Computed values

Crystal	Space group	Method	Magnitude of the largest Y magnetic moment within atomic spheres [μB]
YMgSe$_2$	R3m	HSE06	0.33